Computed values

## LiOsO3 in R-3c
SevenNet-0 (machine-learned potential) results
unit cell volume (hexagonal axes): 307.4 Å³
number of atoms in the cell: 30

## β-Ga2Se3 in Cc, #9
r²SCAN+rVV10 results
cell volume: 493.0 Å³
number of formula units Z: 4

## MgCdZnTe3 in Imm2
PET-MAD-S 1.6 (machine-learned potential) results
conventional cell volume: 388.1 Å³
number of formula units Z: 2

## Fe in Fm-3m, #225
PBE results
remark: doubtful
volume of the unit cell (4 atoms): 41.47 Å³
volume per atom: 10.37 Å³